Simulation summary

## tetragonal SrCaF4 (P4/mmm), under biaxial strain of -1% in the (001) plane
PBEsol results
E(ε) − E(0): 1.409 meV per atom
mean biaxial stress (tension positive): -1.613 GPa

## AuInS2 (P21)
HSE06 results
computed smallest direct band-gap energy Eg,dir: 1.61 eV
computed Eg^SOC: 1.49 eV
computed lowest direct bandgap including spin-orbit interaction: 1.49 eV

## tetragonal LaZnSi (I41md)
r²SCAN results
a-axis length: 4.289 Å
c-axis length: 14.67 Å

## cubic Na3AgI3Br (Pm-3m)
LDA results
orientationally averaged electronic relative permittivity εr,∞: 4.521
zero-frequency electronic refractive index (directional average): 2.126
optical anisotropy Δn (ne − no): 0.000

## Pd6AlSn2 (P-62m)
r²SCAN results
worst-axis resistivity scaling figure of merit ρ0 × λ: 14.3 ×10⁻¹⁶ Ω m²

## Sr3Nb2O8 (R-3m)
HSE06 results
formation enthalpy: -2.97 eV atom⁻¹

## monoclinic La2O2(SO4) (C2/c), T = 600 K
r²SCAN results
cutoff frequency for 50% of the phonon heat transport in 100 nm grains: 78 cm^-1
cutoff frequency for 90% of the phonon heat transport in 100 nm grains: 429 cm^-1

## orthorhombic Bi2SiO5 (Cmc21)
r²SCAN results
axial thermal expansivity (1/a)(da/dT) at 300 K: 9.2 ppm/K
coefficient of linear thermal expansion (CLTE) parallel to b at 300 K: 7.6 ppm/K
linear thermal expansion coefficient along the c axis at 300 K: 0.9 ppm/K

## tetragonal YIr2Ga2 (I4/mmm)
HSE06 results
remark: without LO-TO splitting
ω_max(Γ): 268 cm^-1

## KLaTe2 (R-3m), La vacancy, in the growth that favours it most
r2SCAN+rVV10 with HSE06 band edges results
remark: further charges may be stable
formation energy (charge -3, Fermi level at VBM): 5.60 eV

## orthorhombic Mg2ZnS2Se (Cmc21)
optB86b-vdW results
V/N: 22.9 A^3/atom

## tetragonal Ca9Al4 (I4/m)
r²SCAN results
C16: -3.1 GPa

## hexagonal Ti2V3Ru (P63/mmc)
r²SCAN results
reflectance dip wavelength: 490 nm
reflectivity at the bottom of the spectral dip: 54 %

## hexagonal YAuGa (P-6m2)
r²SCAN results
partial DOS of Y 4d states at EF per eV and Y atom: 0.51
partial DOS of Au 5d states at EF per eV and Au atom: 0.049
partial DOS of Ga 4s states at EF per eV and Ga atom: 0.017
partial DOS of Ga 4p states at EF per eV and Ga atom: 0.19

## tetragonal CsRb2CuO2 (I4/mmm)
r2SCAN+rVV10 shifted to the HSE06 gap results
RI (long-wavelength limit): 1.83
optical dielectric constant: 3.33
real part of the complex refractive index at 589 nm: 1.89
long-wavelength refractive-index anisotropy: 0.020
double refraction for 589 nm light: 0.022
Abbe number: 17

## HfTaSi2C4 (P3m1)
LDA results
remark: doubtful: it includes the strain energy of another functional's geometry
formation enthalpy: -0.06 eV atom⁻¹

## trigonal ScInW2O8 (P-3m1)
r2SCAN+U results
computed Eg: 3.64 eV

## YAM (Y4Al2O9), Zr_Y, Wyckoff 4e, x = 0.02, y = 0.1, z = 0.31
r2SCAN with HSE06 band edges results
remark: further charges may be stable
unpaired electron count at charge +1: 0.00
unpaired electron count at charge 0: 1

## rhombohedral Ba2ZrTiS6 (R-3m)
r2SCAN shifted to the HSE06 gap results
RI (long-wavelength limit): 3.06
optical dielectric constant: 9.36
real part of the complex refractive index at 589 nm: 3.20
long-wavelength refractive-index anisotropy: 0.104
double refraction for 589 nm light: 0.349
photon energy hν at the 1 per micron onset of direct absorption: 1.18 eV

## CaRhGe3 (Pm-3n)
PBEsol results
net spin moment: 0.00 μ_B/atom

## monoclinic ZrO2, Al_Zr–Sr_Zr center
HSE06 results
remark: the host may rearrange around Al_Zr–Sr_Zr(-1)
spin magnetic moment in the -1 charge state: 0 μ_B

## orthorhombic BaLaAgTe2Se (Cmcm)
r2SCAN+rVV10 and r2SCAN results
electron Fröhlich parameter αe: 1.37
Eb (electron polaron): 27 meV
conduction-band polaron mass: 0.76 m₀
hole Fröhlich parameter αh: 1.32
h⁺ polaron binding energy: 26 meV
hole polaron effective mass: 0.68 m₀

## monoclinic In(NH3)(NH2)F2 (P21/c)
r2SCAN+rVV10 and r2SCAN results
frequency of the strongest IR mode: 3448 cm^-1
IR intensity of the most intense mode: 400 km/mol
sum of infrared (IR) band intensities: 3670 km/mol
frequency of the highest polar LO mode: 3515 cm^-1

## rhombohedral LaMg2AgAu4 (R-3m)
r²SCAN results
reflectance dip wavelength: 440 nm
reflectivity at the bottom of the spectral dip: 58 %

## Rb2PdSe2 (Immm)
r2SCAN+rVV10 results
C11: 87.5 GPa
C12: 23.8 GPa
C13: 14.8 GPa
C22: 48.9 GPa
C23: 18.6 GPa
C33: 52.7 GPa

## MgO (Fm-3m), Li on Mg's site next to a vacancy of O
HSE06 results
association energy ((Li_Mg-Va_O)[+1] from Li_Mg[-1] + Va_O[+2], energy released on pairing): 1.39 eV
association energy ((Li_Mg-Va_O)[0] from Li_Mg[-1] + Va_O[+1], energy released on pairing): 0.72 eV
association energy ((Li_Mg-Va_O)[-1] from Li_Mg[-1] + Va_O[0], energy released on pairing): 0.04 eV

## SrCo2AsN (Cmcm)
r²SCAN results
unsigned quadrupole coupling constant (QCC) of Co: 41.7 MHz
maximum cobalt nuclear quadrupole resonance (NQR) frequency: 8.93 MHz
electric field gradient Vzz at As: -1.70 ×10²¹ V/m²
EFG asymmetry parameter η at the As site: 0.37
unsigned quadrupole coupling constant (QCC) of As: 12.8 MHz
maximum arsenic nuclear quadrupole resonance (NQR) frequency: 6.53 MHz

## rhombohedral Ti2Cr3Mo (R-3m)
OFR2 results
average DOS within approximately ±0.4 eV of the Fermi level: 0.680 states/eV per atom
mixing enthalpy with respect to Fd-3m TiCr2 and Fd-3m TiMo2: 28.27 meV per atom

## cubic SrTiO3 (Pm-3m), Ru on Sr's site
HSE06 results
remark: The perfect crystal gains by a distortion that a defect or a carrier set off in the larger supercell, so it is probably unstable at 0 K, and these numbers are for the undistorted form
(+1/0) charge transition level above the VBM: 2.24 eV
(+1/0) charge transition level below the CBM: 1.09 eV
(0/-1) charge transition level above the VBM: 3.27 eV
(0/-1) charge transition level below the CBM: 0.07 eV
(-1/-2) charge transition level above the VBM: 3.32 eV
(-1/-2) charge transition level below the CBM: 0.02 eV

## orthorhombic Ag2SnSe2S (Cmc21)
r2SCAN+rVV10, averaged at 300 K results
average effective mass of holes: 1.44 m₀

## orthorhombic Nb2PS (Imm2)
r²SCAN results
remark: the crystal is unstable
energy liberated by reaction with solid Al: 1.10 eV per Al atom

## Pb2GeBr6 (P-31m), neutral Ar interstitial, 27-atom cell, from the pure elements
MS-PBEl results
remark: doubtful: it includes the strain energy of another functional's geometry
ΔEf: 1.51 eV